First-principles data

When In2AlAsTe3 (Pm) is calculated with r2SCAN with spin-orbit coupling, the Rashba parameter at the VBM (r2SCAN) is 0.58 eV Å and the valley splitting Δv of the valence band edge at the r²SCAN level is 0.000 meV.